{"compound": "Cd3Mg2S3Se2", "space_group": "R3m", "method": "PET-MAD-S 1.6+D3(BJ) (machine-learned potential)", "unit cell volume (hexagonal axes) [Å³]": 756.5, "number of formula units Z": 3}
{"compound": "2H-TaS2", "space_group": "P6_3/mmc", "method": "rVV10", "unit cell volume (6 atoms) [Å³]": 120.9}
{"compound": "PdZnMg2", "space_group": "Fm-3m", "method": "WC", "conventional cell volume (16 atoms) [Å³]": 260.2}
{"compound": "NiCaSi2", "space_group": "P6_3/mmc", "method": "r2SCAN+rVV10", "volume of the unit cell [Å³]": 136.4, "number of formula units Z": 2}
{"compound": "ScHfMnBe", "space_group": "F-43m", "method": "r2SCAN", "unit cell volume [Å³]": 273.4, "number of formula units Z": 4, "volume per atom [Å³]": 17.09}
{"compound": "AlZnAu2", "space_group": "P4mm", "method": "r2SCAN", "unit-cell volume (4 atoms) [Å³]": 65.60}
{"compound": "CoFe4SiB2", "space_group": "I4/mcm", "method": "r2SCAN", "cell volume (Z = 4) [Å³]": 310.4}
{"compound": "KO3", "space_group": "I4/mcm", "method": "SevenNet-l3i5 (machine-learned potential)", "unit cell volume (Z = 8) [Å³]": 562.9}
{"compound": "NiMn2O3", "space_group": "P-3m1", "method": "rigid-ion Morse (force field)", "unit-cell volume (Z = 1) [Å³]": 61.87}
{"compound": "B27-TiB", "method": "PET-MAD (a learned potential that was trained on r2SCAN), at its own relaxed structure and not DFT's", "unit cell volume (8 atoms) [Å³]": 85.12}
{"compound": "Be2MgN2", "space_group": "P-3m1", "method": "PBEsol", "conventional cell volume (5 atoms) [Å³]": 37.91, "volume per atom [Å³]": 7.582}
{"compound": "MoRh8", "space_group": "I4/mmm", "method": "r2SCAN", "cell volume [Å³]": 250.8, "number of formula units Z": 2}
{"compound": "LiCsI2", "space_group": "P-3m1", "method": "PBEsol", "volume of the conventional unit cell [Å³]": 156.9, "number of formula units Z": 1, "volume per atom [Å³]": 39.23}
{"compound": "Bi3O2S2I", "space_group": "I4mm", "method": "r2SCAN+D4", "unit cell volume [Å³]": 367.4, "number of atoms in the cell": 16}
{"compound": "LaAuGa2", "space_group": "Cmcm", "method": "PET-OMat-S (machine-learned potential)", "unit cell volume (16 atoms) [Å³]": 342.6}
{"compound": "olivine-type Mg2GeS4", "method": "r2SCANh", "cell volume [Å³]": 574.0, "number of atoms in the cell": 28, "volume per atom [Å³]": 20.50}
{"compound": "chalcopyrite ZnSiP2", "space_group": "I-42d", "method": "WC", "cell volume (Z = 4) [Å³]": 301.8}
{"compound": "HgZr2N2", "space_group": "P4mm", "method": "PET-OMAD-S (machine-learned potential)", "unit cell volume [Å³]": 94.94, "number of atoms in the cell": 5}
{"compound": "WLa2O6", "space_group": "I-42m", "method": "PBE", "unit cell volume (18 atoms) [Å³]": 304.4}
{"compound": "CoMn2Ge", "space_group": "I-4m2", "method": "r2SCAN", "unit cell volume [Å³]": 99.60, "number of atoms in the cell": 8, "volume per atom [Å³]": 12.45}
{"compound": "Y2B7C", "space_group": "Pmc2_1", "method": "r2SCAN", "unit cell volume [Å³]": 195.4, "number of formula units Z": 2}
{"compound": "ZnLaPO", "space_group": "R-3m", "method": "r2SCAN", "unit cell volume (hexagonal axes, 24 atoms) [Å³]": 443.8, "volume per atom [Å³]": 18.49}
{"compound": "Na2Se3", "space_group": "Cmc2_1", "method": "PBE+D3", "volume of the conventional unit cell [Å³]": 480.6, "number of atoms in the cell": 20}
{"compound": "Ba2B4Se13", "space_group": "P2_1/c", "method": "HSE06", "unit cell volume [Å³]": 1956, "number of atoms in the cell": 76}
{"compound": "KVH3", "space_group": "P63/mmc", "method": "r2SCAN", "cell volume [Å³]": 146.0, "number of atoms in the cell": 10}
{"compound": "Na2MnZnSb2", "space_group": "P-4m2", "method": "PBE", "unit-cell volume (Z = 1) [Å³]": 147.0}
{"compound": "SnPo", "space_group": "F-43m", "method": "r2SCAN", "unit cell volume (8 atoms) [Å³]": 386.8, "volume per atom [Å³]": 48.35}
{"compound": "CuScK2I6", "space_group": "Fm-3m", "method": "PBEsol", "unit cell volume [Å³]": 1443, "number of formula units Z": 4, "volume per atom [Å³]": 36.07}
{"compound": "FePdF6", "space_group": "P2/c", "method": "r2SCAN", "volume of the conventional unit cell (Z = 2) [Å³]": 201.4}
{"compound": "VTi2N4", "space_group": "Fd-3m", "method": "r2SCAN", "cell volume V [Å³]": 584.1, "number of atoms in the cell": 56}
{"compound": "SnGe6Se3S2Te2", "space_group": "Imm2", "method": "PET-MAD-S 1.6 (machine-learned potential)", "cell volume [Å³]": 693.8, "number of atoms in the cell": 28, "volume per atom [Å³]": 24.78}
{"compound": "B20 NiSi", "space_group": "P2_13", "method": "HSEsol", "cell volume V (Z = 4) [Å³]": 86.92, "volume per atom [Å³]": 10.87}